Calculated properties

ordered BaSe0.25S0.75 in Cmmm by r2SCAN+rVV10 -> Ba a-axis RMS displacement at 298 K 0.100 Å, u_rms(Ba) along b at 298 K 0.100 Å, Ba c-axis RMS displacement at 298 K 0.100 Å, Se a-axis RMS displacement at 298 K 0.102 Å, u_rms(Se) along b at 298 K 0.102 Å, Se c-axis RMS displacement at 298 K 0.103 Å